## ZnRuCoTi (space group #216)
r2SCAN results
average QTAIM atomic volume of Ti: 9.2 Å^3
average QTAIM atomic volume of Co: 13.5 Å^3
average QTAIM atomic volume of Ru: 18.3 Å^3
average QTAIM atomic volume of Zn: 11.6 Å^3

## InZr4SiC2 (space group #187)
r2SCAN results
average QTAIM atomic volume of Zr: 14.0 Å^3
average QTAIM atomic volume of In: 29.1 Å^3
average QTAIM atomic volume of Si: 24.1 Å^3
average QTAIM atomic volume of C: 14.7 Å^3

## chromium titanium aluminum carbide (TiCr2AlC2) (space group #194)
r2SCAN results
average QTAIM atomic volume of Ti: 7.6 Å^3
average QTAIM atomic volume of Cr: 11.1 Å^3
average QTAIM atomic volume of Al: 15.3 Å^3
average QTAIM atomic volume of C: 10.8 Å^3

## Mg3(PO4)2·8H2O (space group C2/m)
r2SCAN+rVV10 results
average QTAIM atomic volume of Mg: 4.6 Å^3
average QTAIM atomic volume of H: 1.7 Å^3
average QTAIM atomic volume of P: 2.7 Å^3
average QTAIM atomic volume of O: 15.2 Å^3